First-principles data

According to r2SCAN meta-GGA, TlGa(BO3)2 [R-3] has a conventional cell volume (hexagonal axes) of 298.5 Å³ and a number of formula units Z of 3. At the r2SCAN meta-GGA level, F1 H3 Zr4 [I-42m] shows a conventional cell volume (Z = 2) of 222.1 Å³ and a volume per atom of 13.88 Å³. According to r2SCAN+rVV10, Sr3Sb2 [I-42d] has a conventional cell volume of 3010 Å³ and a number of atoms in the cell of 80. According to r2SCAN+D4, Bi2Po2Se [R-3m] has a conventional cell volume (hexagonal axes) of 517.4 Å³ and a number of formula units Z of 3. According to r2SCAN+D3(BJ), Ag1 O7 S2 Ta1 [Cmcm] has a conventional cell volume of 595.7 Å³, a number of atoms in the cell of 44 and a volume per atom of 13.54 Å³. At the DFT (PBEsol) level, Co1 La1 Ni1 Si2 W1 [P3m1] shows a conventional cell volume (6 atoms) of 96.00 Å³ and a volume per atom of 16.00 Å³. According to DFT (PBEsol), ThMg2CrC2N2 [P63/mmc] has a conventional cell volume of 195.0 Å³, a number of atoms in the cell of 16 and a volume per atom of 12.19 Å³. According to DFT (PBEsol), Ca1 Mn2 P2 [P-3m1] has a conventional cell volume of 80.40 Å³, a number of atoms in the cell of 5 and a volume per atom of 16.08 Å³. At the r2SCAN meta-GGA level, Hf1 Ir1 Sn1 [P-62c] shows a conventional cell volume of 340.2 Å³, a number of atoms in the cell of 18 and a volume per atom of 18.90 Å³. At the PET-OMAD-S (machine-learned potential) level, Cd1 S1 Se1 Zn1 [P3m1] shows a conventional cell volume of 188.1 Å³ and a number of atoms in the cell of 8. According to r2SCAN+U, MnSeO3·H2O [Ama2] has a conventional cell volume (Z = 4) of 386.6 Å³ and a volume per atom of 12.08 Å³. At the DFT (PBEsol) level, Ag1 I4 V1 [C2] shows a conventional cell volume of 453.7 Å³ and a number of atoms in the cell of 12. According to r2SCAN+D3(BJ), Lu5 P1 Se4 [I4/mmm] has a conventional cell volume (20 atoms) of 431.1 Å³. According to PET-MAD-S 1.6 (machine-learned potential), Al1 As2 B1 Ga1 In1 Sb2 [Pm] has a conventional cell volume of 194.4 Å³ and a number of atoms in the cell of 8. At the r2SCAN+rVV10 level, Al1 Cu5 O3 S1 [P1] shows a conventional cell volume of 912.8 Å³ and a number of atoms in the cell of 80. At the optPBE-vdW level, CaTiPt2Ge [I-4m2] shows a conventional cell volume (Z = 2) of 194.8 Å³. At the r2SCAN+U level, Bi2 Cd1 Co1 O6 [P1] shows a conventional cell volume (10 atoms) of 136.7 Å³. At the r2SCAN+rVV10 level, C8H4FNO2 [P21/c] shows a conventional cell volume of 647.7 Å³, a number of formula units Z of 4 and a volume per atom of 10.12 Å³. At the SevenNet-l3i5 (machine-learned potential) level, Zr7Ni6 [R-3m] shows a conventional cell volume (hexagonal axes) of 663.5 Å³, a number of formula units Z of 3 and a volume per atom of 17.01 Å³. At the MACE-MPA-0 (machine-learned potential) level, Pd1 Sn4 [Ccce] shows a conventional cell volume (Z = 4) of 492.5 Å³. At the DFT (PBEsol) level, C1 Hf1 N1 Ti1 [R3m] shows a conventional cell volume (hexagonal axes, 12 atoms) of 129.0 Å³ and a volume per atom of 10.75 Å³. At the DFT (PBEsol) level, NaCl-type KH shows a conventional cell volume of 173.2 Å³, a number of atoms in the cell of 8 and a volume per atom of 21.65 Å³. According to MACE-MPA-0 (machine-learned potential), Al1 As1 In1 Sb1 [P3m1] has a conventional cell volume of 118.7 Å³, a number of atoms in the cell of 4 and a volume per atom of 29.67 Å³. At the r2SCAN+D3(BJ) level, C10H4Sb2S2 [P21/c] shows a conventional cell volume of 536.2 Å³ and a number of formula units Z of 2.